MnPt3 in I4/mmm, No. 139 | r²SCAN | ΔEf: -0.49 eV/atom
CdHfNbC in P2/m, No. 10 | MACE-MPA-0 (machine-learned potential) | ΔEf: -0.49 eV/atom
Ta6GeBi in Pmma, No. 51 | r²SCAN | ΔEf: 0.03 eV/atom
CsErZnSe3 in Cmcm, No. 63 | rev-vdW-DF2 | ΔEf: -1.44 eV/atom
LiBa2O6Br in Fm-3m | LDA | ΔEf: -1.93 eV/atom
Cr3Pd12Ag in P4/mmm, No. 123 | r²SCAN | ΔEf: -0.13 eV/atom
NaZnPSe4 in I-4, No. 82 | r2SCAN+rVV10 | ΔEf: -0.56 eV/atom
Rb2SrPu2O7 in Aem2 | r2SCAN+U | ΔEf: -2.83 eV/atom
ZrAs2Se5 in C2/m, No. 12 | r2SCAN+rVV10 | ΔEf: -0.60 eV/atom
Bi2CdS4 in C2/m, No. 12 | r2SCAN-L | ΔEf: -0.55 eV/atom
AlCrW2O8 in P2/c, No. 13 | r2SCAN+U | ΔEf: -2.42 eV/atom
HfVO3 in R3c, No. 161 | r2SCAN+U | ΔEf: -3.16 eV/atom
CoPt6Cu in P4/mmm, No. 123 | r²SCAN | ΔEf: -0.14 eV/atom
DyNiSi in Pnma, No. 62 | r²SCAN | ΔEf: -0.85 eV/atom
CrAlF6 in R-3, No. 148 | RPA@r2SCAN | ΔEf: -3.36 eV/atom
Ba4Pt2Br in R-3m | r2SCAN+rVV10 | ΔEf: -1.13 eV/atom
CsNaH2 in R3m, No. 160 | optB88-vdW | ΔEf: -0.19 eV/atom
CoAgTe4 in P2/m | r²SCAN | ΔEf: -0.07 eV/atom
CuCdGaS3 in Cc, No. 9, P1 configuration, 71% heteroatomic pairs | HSE | ΔEf: -0.73 eV/atom
HfZr2S6 in C2/m | HSE06+D3(BJ) | ΔEf: -1.87 eV/atom
VCo4 in I4/m, No. 87 | r²SCAN | ΔEf: -0.02 eV/atom
HfPd5 in Cmmm, No. 65 | LDA (remark: doubtful: it includes the strain energy of another functional's geometry) | ΔEf: -0.64 eV/atom
Rh6Ga5 in Immm, No. 71 | r²SCAN | ΔEf: -0.65 eV/atom
Fe4NiPd15 in P4/mmm | r²SCAN | ΔEf: -0.12 eV/atom